First-principles data

According to r²SCAN+rVV10, NiN2Se2 (C2/m) has an in-plane electron mass of 0.54 m₀, an electron DOS effective mass of 3.9 m₀, a conduction-band effective DOS at 300 K of 1.9e+20 per cm³, an energy distance from the lowest conduction band to the next of 0.49 eV, a mh of 0.79 m₀ and an in-plane mh* of 0.53 m₀.

At the r²SCAN+rVV10 level, Sn3Se2S2 (C2/m) shows an in-plane electron mass of 0.41 m₀, an electron DOS effective mass of 0.85 m₀, a conduction-band effective DOS at 300 K of 2e+19 per cm³, an energy distance from the lowest conduction band to the next of 1.14 eV, a mh of 0.53 m₀ and an in-plane mh* of 0.67 m₀.

According to r²SCAN+rVV10, TiSnF6 (P2/c) has an in-plane electron mass of 4.1 m₀, an electron DOS effective mass of 4.1 m₀, a conduction-band effective DOS at 300 K of 2.1e+20 per cm³, an energy distance from the lowest conduction band to the next of 0.13 eV, a mh of 2.1 m₀ and an in-plane mh* of 2.2 m₀.

According to r²SCAN+U+rVV10, alpha-VTeO4 has an in-plane electron mass of 2.8 m₀, an electron DOS effective mass of 3.4 m₀, a conduction-band effective DOS at 300 K of 1.5e+20 per cm³, a CB1–CB2 separation within the CBM spin channel of 0.00 eV, an energy of the opposite-spin conduction band minimum above the CBM of 0.31 eV and a mh of 5.6 m₀.

At the r²SCAN+rVV10 level, ErBiI6 (C2) shows an in-plane electron mass of 1.9 m₀, an electron DOS effective mass of 2.6 m₀, a conduction-band effective DOS at 300 K of 1.1e+20 per cm³, an energy distance from the lowest conduction band to the next of 0.16 eV, a mh of 1.5 m₀ and an in-plane mh* of 1.5 m₀.

According to r²SCAN+rVV10, CdPoI (C2/m) has an in-plane electron mass of 0.23 m₀, an electron DOS effective mass of 0.36 m₀, a conduction-band effective DOS at 300 K of 5.4e+18 per cm³, an energy distance from the lowest conduction band to the next of 1.18 eV, a mh of 0.42 m₀ and an in-plane mh* of 0.32 m₀.